With DD-RSH-CAM, we obtain for F on the O site in trigonal BiB2O4F (No. 145) (site 3a at 0.15 0.59 0.31) (remark: further charges may be stable) a transition level above valence band (+1/-1) of 5.09 eV and a transition level below conduction band (+1/-1) of 2.31 eV.

Calculations on monoclinic InGa3Bi (No. 12) with r²SCAN yield an interband ε2 (3 eV) of 9.3 and an interband ε2 (5 eV) of 2.7.

Calculations on a (010)-oriented surface of monoclinic Zr6N5 (No. 12) with r²SCAN yield a work function of 2.62 eV.

Calculations on p-type carriers in tetragonal CuHg2GaTe4 (No. 121) with r2SCAN + SOC (remark: The undoped crystal's own electrons and holes change the coefficient by 10 μV/K or more up to 10¹⁹ per cm³ at 300 K, up to 10¹⁹ at 600 K and up to 10²⁰ at 900 K, and the second set's often at heavier doping and lower temperature too. Those values, of which some even have their sign reversed, hang on the gap, and on giving electrons and holes the same relaxation time. r2SCAN usually makes a gap too narrow) yield a Seebeck coefficient at 300 K (doping 1e+18 per cm³) of 9 μV/K, a Seebeck coefficient at 300 K (doping 1e+19 per cm³) of 193 μV/K, a Seebeck coefficient at 300 K (doping 1e+20 per cm³) of 95 μV/K and a Seebeck coefficient at 300 K (doping 1e+21 per cm³) of 29 μV/K.

With r²SCAN, we obtain for cubic Pd3In (No. 221) a resistivity rise at 300 K of 0.35 % per K, a resistivity at 77 K of 1.9 μΩ cm, a resistivity of 8nm wire along best of three axes at 300 K of 24 μΩ cm, a current weighted mean free path at 300 K of 13 nm, a Drude lifetime at 300 K of 17 fs and an electronic thermal conductivity by Wiedemann Franz at 300 K of 74 W/(m K).

Calculations on ScPd3(111) [Pm-3m]/AlGaN2(100) [Pmc2_1] [wurtzite (11-20)] with r2SCAN+rVV10 yield a shortest distance across of 2.13 Å and an interface dipole of -0.149 eV.

With r2SCAN+U shifted to the HSE06 gap, we obtain for monoclinic Li3VCl6 (No. 5) a refractive index at long wavelengths of 1.77, an electronic permittivity of 3.15, a refractive index at 589 nm of 1.81, a birefringence at long wavelengths of 0.029, a birefringence at 589 nm of 0.034 and a Abbe number of 27.

With r²SCAN, we obtain for orthorhombic Sc3Si5 (No. 43) a mean Bader basin volume (Sc) of 11.1 Å³ and a mean Bader basin volume (Si) of 20.5 Å³.

Calculations on perovskite GdScO3 (at 300 K) with r²SCAN yield a median free path (heat carriers) of 55 nm, a median speed (heat carriers) of 3.2 km/s and a median lifetime (heat carriers) of 14 ps.

Calculations on Ga4GeO8(20-1) [C2/m]/SrS2(100) [I4/mcm] with r2SCAN+rVV10 yield a work of separation of 0.49 J/m², a shortest distance across of 2.36 Å and an interface dipole of 1.08 eV.

With r2SCAN+rVV10, we obtain for monoclinic SbO(PO4) (No. 15) a formation energy of -1.98 eV per atom.

Calculations on orthorhombic BiSbTe (No. 62) with r2SCAN+rVV10 yield a states at Fermi level with spin-orbit coupling of 0.05 per eV per atom.

Calculations on rhombohedral Ni2PtGeO6 (No. 146) with r2SCAN+U yield a density of 8.03 g/cm³ and an energy above competing phases of 92 meV/atom.

Calculations on the 119Sn nuclear gamma resonance (NGR) spectrum of trigonal CsPuSnI6 (No. 149) with r²SCAN yield an isomer shift against CaSnO3 or SnO2 (Sn) of 4.04 mm/s, a quadrupole splitting (Sn) of 0.07 mm/s, a field gradient Vzz (Sn) of -0.86 ×10²¹ V/m² and a field gradient's asymmetry (Sn) of 0.35.

With r2SCAN+rVV10 shifted to the HSE06 gap, we obtain for tetragonal Au2CdAt4 (No. 121) a refractive index at 589 nm (across c) of 2.89 and a refractive index at 589 nm (along c) of 2.87.

Calculations on BiMgTeO6 (P-31c) with r²SCAN yield an interband ε2 (3 eV) of 2.2 and an interband ε2 (5 eV) of 0.97.

Calculations on hexagonal CaNi4Zn (No. 187) with r²SCAN yield a mean Bader basin volume (Ca) of 12.5 Å³, a mean Bader basin volume (Ni) of 14.4 Å³ and a mean Bader basin volume (Zn) of 13.2 Å³.

Calculations on K2PdCl6(110) [Fm-3m]/Ag2MoO4(110) [Fd-3m] with r2SCAN+rVV10 yield a work of separation of 0.76 J/m², a shortest distance across of 2.50 Å and an interface dipole of 0.33 eV.

With r²SCAN, we obtain for tetragonal La5NiZn4 (No. 123) an electrons per atom (filled shells, La 5d) of 2.6, a band centre from the Fermi level (filled shells, La 5d) of -1.66 eV, an electrons per atom (filled shells, La 4f) of 0.2, a band centre from the Fermi level (filled shells, La 4f) of -1.03 eV, an electrons per atom (filled shells, Ni 3d) of 8.8 and a band centre from the Fermi level (filled shells, Ni 3d) of -1.63 eV.

With r2SCAN+DMFT at 600 K with J = 0.53 eV, we obtain for Ruddlesden–Popper Sr3Ru2O7 (No. 139) (j: 0.53, double counting: following, bands: r2scan, kelvin: 600) a magnetic ions' share of the states at the poorer edge of the gap by DMFT, taken as 0 if there is no gap or a wide band sets it of 0.00 %.

Calculations on monoclinic KCrP2S7 (No. 5) with r2SCAN shifted to the HSE06 gap yield a refractive index at long wavelengths of 2.25, an electronic permittivity of 5.05, a refractive index at 589 nm of 2.37, a birefringence at long wavelengths of 0.180, a birefringence at 589 nm of 0.232 and a Abbe number of 13.

With HSE, we obtain for trigonal BaGaSnH (No. 156) a theoretical least direct gap of 0.82 eV, a theoretical band gap with spin-orbit coupling of 0.67 eV and a theoretical least direct gap with spin-orbit coupling of 0.67 eV.

Calculations on Ge on La's site in hexagonal La2O3 (P-3m1) with PBE0 yield a transition level above valence band (+1/-1) of 3.78 eV and a transition level above valence band (-1/-3) of 4.89 eV.

With GGA-PBEsol, we obtain for a (310)-oriented surface of cubic HfTi3O (No. 221) a surface energy of 2.11 J/m².

Calculations on monoclinic KPb2OsO6 (No. 14) with r²SCAN yield a field gradient Vzz (K) of -3.76 ×10²¹ V/m², a field gradient's asymmetry (K) of 0.60, a quadrupole coupling size (K) of 5.48 MHz, a highest NQR line (K) of 2.90 MHz, a field gradient Vzz (Pb) of 7.37 ×10²¹ V/m² and a field gradient's asymmetry (Pb) of 1.

Calculations on monoclinic ScPt2Si3 (No. 12) with r²SCAN yield an elastic constant (C11) of 264 GPa, an elastic constant (C12) of 121 GPa, an elastic constant (C13) of 108 GPa, an elastic constant (C22) of 253 GPa, an elastic constant (C23) of 147 GPa and an elastic constant (C33) of 221 GPa.

Calculations on cubic CaPbCu6Al8O24 (No. 200) with r²SCAN yield a density of 5.67 g/cm³ and a cohesive energy of 5.24 eV/atom.

Calculations on tetragonal MgHf2Ir2 (No. 127) with r²SCAN yield a mean interband ε2 from 800 to 2500 nm of 27.

With r²SCAN, we obtain for trigonal GaAl3NAs3 (No. 156) a density of 4.160 g/cm³, a mean distance to the nearest neighbour of 2.235 Å, a lattice constant a of 3.802 Å, a lattice constant c of 12.42 Å and a mean distance from the N site to its 4 nearest neighbours of 2.143 Å.

With r²SCAN, we obtain for rhombohedral DyNi12B6 (No. 166) an electrons per atom (filled shells, Dy 5d) of 2.0, a band centre from the Fermi level (filled shells, Dy 5d) of -3.23 eV, an electrons per atom (filled shells, Ni 3d) of 8.8, a band centre from the Fermi level (filled shells, Ni 3d) of -2.53 eV, an electrons per atom (filled shells, B 2p) of 2.7 and a band centre from the Fermi level (filled shells, B 2p) of -4.72 eV.

With r²SCAN, we obtain for orthorhombic Rh5Ga2Ge (No. 55) an electrons per atom (filled shells, Rh 4d) of 8.3, a band centre from the Fermi level (filled shells, Rh 4d) of -2.66 eV, an electrons per atom (filled shells, Ga 4s) of 1.1, a band centre from the Fermi level (filled shells, Ga 4s) of -7.44 eV, an electrons per atom (filled shells, Ga 4p) of 2.0 and a band centre from the Fermi level (filled shells, Ga 4p) of -4.06 eV.

Calculations on tetragonal URhSn5 (No. 123) with DFT-LDA yield a density of states within about 0.2 eV of the Fermi level of 1.485 states/eV per atom, a spin polarisation near the Fermi level of 53.67 % and a largest spin moment on one atom of 1.977 μB.